Simulation summary

- rhombohedral LaY2Ni9 [R-3m, No. 166]: r2SCAN (remark: metallic, and in good metals electrons carry most of the heat) Pugh ratio (K/G) 2.50, compressional wave velocity 5.09 km s⁻¹, v_t 2.60 km s⁻¹, Debye-averaged speed of sound 2.91 km s⁻¹, Debye temperature 356 K, κ_ph,min 0.96 W/(m K)
- orthorhombic Sr2ZnAl3 [Pmm2, No. 25]: r2SCAN real part of the relative permittivity at 633 nm -6.6, ε″(633 nm) 12
- kagome KV3Sb5: r²SCAN+rVV10 Sb 5p orbital occupancy per atom 3.5, DOS-weighted average of E − E_F over occupied Sb 5p states -3.27 eV
- orthorhombic PrY3V4O16 [C222, No. 21]: r2SCAN ΔH_f -3.3 eV atom⁻¹
- tetragonal LaOBr [P4/nmm, No. 129], temperature: 600 K: r2SCAN κ_ph ∥ a 3.2 W/(m K), κ_ph ∥ b 3.2 W/(m K), LTC along the c-axis 0.93 W/(m K)
- orthorhombic CoFeS2 [Aem2, No. 39]: r²SCAN+rVV10 volume 18 Å³ per atom
- Cs2HgZn2H6 [P-1]: r²SCAN shifted to the HSE06 gap refractive index for 589 nm light polarised at an angle of 34° to the a-axis 1.86, index of refraction at 589 nm along a principal axis tilted 42° from b 1.91, refractive index (589 nm, 52° from c) 1.94
- tetragonal La2AgZn4In3 [P-4m2, No. 115]: r2SCAN width of the energy range where the principal components of Re ε differ in sign 0.00 eV, average interband ε₂ between 800 and 2500 nm 31
- L12 VRh3 (100) deposited on M'-GdTaO4 (001): r²SCAN+rVV10 (remark: this method failed a lab check: work of separation) work of separation (WoS) 2.58 J m⁻²
- tetragonal ordered Ba0.5Sr0.5ZnF4 [I-4, No. 82]: r2SCAN Ba 5p orbital occupancy per atom 5.9, occupied Ba 5p band center relative to the valence band maximum -8.60 eV, Zn 3d orbital occupancy per atom 9.9, occupied Zn 3d band center relative to the valence band maximum -2.60 eV, F 2p orbital occupancy per atom 5.8, occupied F 2p band center relative to the valence band maximum -1.76 eV
- orthorhombic SrZnP14 [Pnma, No. 62]: r2SCAN r²SCAN bandgap excluding SOC 1.35 eV
- trigonal Pt2Au [P-3m1, No. 164], (0001) facet, 13.9-Å-thick slab: EAM (force field) specific surface energy 1.6 J m⁻²